First-principles data

At the DFT (LDA) level, the (11-20) TaNbC surface [P3m1] (6.2 Å film) shows an electronic DOS in a window of about ±0.2 eV centered on the Fermi energy of 0.925 states/eV per atom. According to DFT-HSE06, InAsSTe$_{2}$ [Imm2] (on the lattice of InSbSTe2) (remark: doubtful) has an electronic DOS in a window of about ±0.2 eV centered on the Fermi energy of 0.351 states/eV per atom. According to optB86b-vdW, RuNiAgAl$_{2}$ [I4mm] (+2.25% biaxial strain in the (001) plane, other dimensions held) has an electronic DOS in a window of about ±0.2 eV centered on the Fermi energy of 0.423 states/eV per atom, a strain-induced change in total energy of 14.66 meV/atom and a mean biaxial stress (tension positive) of 7.316 GPa. At the DFT-r2SCAN level, Ti5Ga2N3 [R-3m] (at 4 GPa) shows an electronic DOS in a window of about ±0.2 eV centered on the Fermi energy of 0.494 states/eV per atom.